First-principles data

[HSE06] RbPH2Cl8 [P-1]: theoretical minimum direct band gap = 3.47 eV, theoretical SOC-corrected band gap = 3.35 eV
[r²SCAN+rVV10] C3H10HgI3N [P21/c, no. 14]: volume = 16.3 A^3/atom